According to DFT-r2SCAN, La4RuCd [F-43m] has a La 5d electron count per atom (filled states) of 2.3, an occupied La 5d band centre relative to EF of -1.39 eV, a La 4f electron count per atom (filled states) of 0.2, an occupied La 4f band centre relative to EF of -1.28 eV, a Ru 4d electron count per atom (filled states) of 7.4 and an occupied Ru 4d band centre relative to EF of -2.07 eV.

According to r2SCAN+rVV10, C6H5K2NaO7 [P-1, #2] has an O 2p electron count per atom (filled states) of 4.8 and an occupied O 2p band center relative to the valence band maximum of -2.86 eV.